| Formula | Space group | Functional | Result |
|---|---|---|---|
| YGaN2 | P-4m2 | rSCAN | cell volume per atom 14.7 Å³ per atom |
| NaIn2AlF6 | Fm-3m | HSE06, of the electrons alone, at long wavelengths | linear birefringence 0.000; refr. index 1.740 |